SevenNet-0 (machine-learned potential) predicts that GeLaPRu2 (space group I4mm) (+1% biaxial strain in the (001) plane) has a wavenumber of the lowest-lying optical phonon at the Brillouin zone centre (negative if imaginary) of 58.88 cm⁻¹.
DFT-r2SCAN gives F5ScSn (space group Immm) a band gap pressure coefficient of -92.3 meV/GPa, a calculated dE_g/d ln V of 6.08 eV, a calculated slope of the minimum direct gap vs. ln(V/V0) of 3.28 eV and a modulus of hydrostatic compression of 65.9 GPa.
r2SCAN+rVV10 gives C14H14O2S (space group Pc) an elastic tensor component C46 of 0.0 GPa.
DFT-r2SCAN gives β-MoB (space group Cmcm) (at 600 K) a median mean free path Λ of thermal energy carriers of 38 nm, a median vg of heat-carrying phonons of 3.7 km s⁻¹ and a median relaxation time τ of the heat carriers of 11 ps.
r2SCAN+U gives Ba2MnO3 (space group C2/c) a logarithmic volume derivative of the magnetic moment of 0.15 and a modulus of hydrostatic compression of 71.6 GPa.
DFT-HSE06 gives GeK2SnTe4 (space group Fmm2) an atomic volume of 43.5 Å³ per atom.
DFT-r2SCAN predicts that FeIn4 (space group Im-3m) has an average DOS within approximately ±0.2 eV of the Fermi level of 0.726 states/eV per atom.
r2SCAN with HSE06 band edges predicts that antisite Al on the Si sublattice (AlSi) in Al2MgN4Si (space group I-42m) (remark: further charges may be stable) has a PL band width W(300 K) for electron capture by the 0 state of 0.58 eV.
r2SCAN+rVV10 shifted to the HSE06 gap predicts that BaBiK (space group P63/mmc) has a calculated absorption onset relative to the band gap of 0.79 eV, an absorption threshold for vertical transitions at α = 10 μm⁻¹ of 1.70 eV, a direct optical absorption coefficient α at λ = 589 nm of 20 per μm and an ideal solar cell efficiency η (thickness L = 0.5 μm, direct absorption) of 5.2 %.
DFT-PBEsol gives a neutral vacancy on the P sublattice (VP) (next to 3 Al and 1 Ga) in Al2GaP3 (space group P63mc) (36-atom cell, from the pure elements) a formation enthalpy of 3.92 eV.
DFT-r2SCAN predicts that Au2GeInLa (space group P4/nmm) has a bare intraband plasma frequency ħω_p of 4.85 eV, a lowest principal unscreened plasma frequency of 4.76 eV, a lowest plasmon frequency of 12.29 eV, a solar absorptivity of the opaque material of 44 %, a luminous transmittance of a 10 nm thick film of 25 % and a width of the hyperbolic region of 0.00 eV.
PBEsol+SOC predicts that Fe3Pt (space group Pm-3n) (spins up-up-down) has a calculated band gap of 0.00 eV.